Within r²SCAN, Mg3In7 (C2/m) is found to have an interband contribution to ε$_2$ at 0.5 eV of 169, an interband contribution to ε$_2$ at 0.75 eV of 124, an interband contribution to ε$_2$ at 1 eV of 80, an interband contribution to ε$_2$ at 1.25 eV of 49, an interband contribution to ε$_2$ at 1.5 eV of 35 and an interband contribution to ε$_2$ at 2 eV of 15.

CrNb$_3$C$_3$ (No. 160) (+0.75% biaxial strain in the (0001) plane) was studied in PET-MAD-S 1.6 (machine-learned potential), where its volume equals 11.7 A^3/atom.

BiLaSe (No. 139) was studied in HSE, where its theoretical E$_g$ (with SOC) equals 0.00 eV.

AgGe$_2$As$_3$ (No. 9) was studied in r²SCAN, where its mean force-constant self-term for Ag equals 80 N/m, its mean force-constant self-term for Ge equals 159 N/m and its mean force-constant self-term for As equals 150 N/m.